With HSE06 with spin–orbit coupling, we obtain for InAs0.125P0.4375Sb0.4375/InP0.625Sb0.375 on GaSb(001) a conduction band offset (second layer relative to the first layer) of 0.034 eV, a valence band offset (first layer relative to the second layer) of 0.084 eV, a calculated Eg(first layer) of 0.414 eV and a calculated Eg(second layer) of 0.531 eV.

Calculations on Ga3RhSc2YGe2 [Amm2, #38] with DFT-r2SCAN yield a perceptual lightness L* of 76, an a* coordinate in CIELAB color space of 2, a b* coordinate in CIELAB colour space of -4 and a chroma (C*ab) of 5.

With DFT-PBEsol, we obtain for Ba substituting for Sr in Sr2Au4AlSn3 [P-4m2] (1 in 6) a substitution energy of -0.13 eV.

With r2SCAN with spin–orbit coupling, we obtain for LaCo2GaN [Cmcm] a La orbital magnetic moment (spin quantization axis along c) of -0.001 μB and a Co orbital magnetic moment (spin quantization axis along c) of 0.083 μB.

With DFT-HSE06, we obtain for Sn2Nb(001) surface [I4/mmm, #139] (thickness t = 4.6 Å) a D(E) averaged from about 0.2 eV below to about 0.2 eV above EF of 0.708 states/eV per atom.

With DFT-r2SCAN, we obtain for ordered Mg0.75Zn0.25O [P4/mmm, #123] a bulk modulus B0 of 173 GPa.

With DFT-r2SCAN, we obtain for Au4MgSr2Ge3 [P-4m2, #115] an unscreened free-carrier plasma energy ħω_p of 4.67 eV, a minimum unscreened plasma energy over polarizations of 4.54 eV, a lowest-energy plasmon of 12.58 eV, a total solar absorptance of an opaque surface of 41 %, a luminous transmittance of a 10 nm thick film of 29 % and a spectral width of the hyperbolic regime of 0.00 eV.

With DFT (LDA), we obtain for half-Heusler BiPdSc a calculated bandgap energy of 0.23 eV.

With DFT-r2SCAN, we obtain for CrHf2B2 [P4/mbm, #127] a main component Vzz of the EFG tensor at Hf of -12.3 ×10²¹ V/m², a Hf quadrupolar asymmetry parameter ηQ of 0.94, a magnitude of the Hf quadrupole coupling constant of 1005 MHz, a maximum hafnium nuclear quadrupole resonance (NQR) frequency of 195 MHz, a main component Vzz of the EFG tensor at Cr of 4.69 ×10²¹ V/m² and a Cr quadrupolar asymmetry parameter ηQ of 0.00.

With DFT-r2SCAN, we obtain for ScLa3O6 [Cmc2_1, #36] a root mean square displacement (RMSD) of La along the crystallographic a axis at 298 K of 0.073 Å, an rms vibrational amplitude of La in the b direction at 298 K of 0.075 Å, a √⟨u_c²⟩ of La at 298 K of 0.071 Å, a root mean square displacement (RMSD) of Sc along the crystallographic a axis at 298 K of 0.085 Å, an rms vibrational amplitude of Sc in the b direction at 298 K of 0.081 Å and a √⟨u_c²⟩ of Sc at 298 K of 0.064 Å.

With r2SCAN+SOC, we obtain for Al2In3N4Sb [R3m, #160] a D(E) averaged from about 0.2 eV below to about 0.2 eV above EF of 0.109 states/eV per atom.

With DFT-PBEsol, we obtain for NaIrS2 [R-3m] a ΔHf of -0.53 eV atom⁻¹.

With r2SCAN+U, we obtain for Cr2P4O13 [P21/c] a saturation magnetization of 0.31 T.

Calculations on LaZnAl11O19 [P63mc] with r2SCAN shifted to the HSE06 gap yield a long-wavelength refractive index of 1.73, a clamped-ion dielectric permittivity ε(∞) of 3.00, a n(589 nm) of 1.74, a double refraction at long wavelengths of 0.004, a birefringence at 589 nm of 0.005 and a Vd of 80.

Calculations on Al5Rh6Mn [Cmmm, #65] with DFT-r2SCAN yield a mean Bader charge on manganese atoms of 0.85 e, a mean Bader charge on rhodium atoms of -1.85 e and a mean Bader charge on aluminum atoms of 2.05 e.

Calculations on VCs3Cl6 [P2_1/c, #14] with DFT-HSE06 yield a calculated bandgap energy of 3.13 eV.

Calculations on ScYN2(10-17) surface [R-3m, #166] (outermost layer half a plane of Sc, subsurface N, from the bulk band edges) with DFT-HSE06 yield a surface ionization potential (IP) of 3.25 eV.

With DFT-r2SCAN, we obtain for NbSc24Y7O48 [R-3, #148] a bulk modulus B0 of 177 GPa.

With DFT-r2SCAN, we obtain for PdNi2V [I4/mmm, #139] a shear modulus of elasticity of 88.4 GPa, a Young modulus of 233 GPa, a Poisson's ratio of 0.32, a ρ_calc of 9.43 g/cm^3, a hydrostatic bulk modulus of 214 GPa and a universal anisotropic index of 1.2.

With DFT-r2SCAN, we obtain for GaAgGe2As4 [I-4, #82] a net magnetic moment μ of 0.00 μB/atom.

With r2SCAN+rVV10 and r2SCAN, we obtain for In2TeSe4 [I4/m] a Raman shift of the strongest line of 132 cm-1, an area % of the strongest Raman peak of 45, an absolute Raman scattering efficiency of the strongest line of 9400 ×10⁻⁹ per cm per sr, a Raman efficiency (total) of 21000 ×10⁻⁹ per cm per sr and an average electronic dielectric constant of 9.05.

Calculations on SnPd4La2P3 [P-4m2, #115] with DFT-r2SCAN yield a main component Vzz of the EFG tensor at La of -4.82 ×10²¹ V/m², a La quadrupolar asymmetry parameter ηQ of 0.85, a magnitude of the La quadrupole coupling constant of 24.0 MHz, a maximum lanthanum nuclear quadrupole resonance (NQR) frequency of 4.75 MHz, a main component Vzz of the EFG tensor at Sn of -23.6 ×10²¹ V/m² and a Sn quadrupolar asymmetry parameter ηQ of 0.00.

Calculations on p-type carriers in anticotunnite Li2O with HSE06 with spin–orbit coupling yield a 300 K Seebeck coefficient when doped to 1e+18 carriers per cubic centimeter of 674 uV/K, a 300 K Seebeck coefficient when doped to 1e+19 carriers per cubic centimeter of 477 uV/K, a 300 K Seebeck coefficient when doped to 1e+20 carriers per cubic centimeter of 288 uV/K and a 300 K Seebeck coefficient when doped to 1e+21 carriers per cubic centimeter of 127 uV/K.

With DFT-PBEsol, we obtain for MoVTi2N2 [Imm2, #44] a polycrystalline longitudinal sound velocity of 7.337 km s⁻¹, a transverse sound velocity vt of the polycrystalline aggregate of 3.935 km s⁻¹ and an elastic Debye temperature θD of 576.5 K.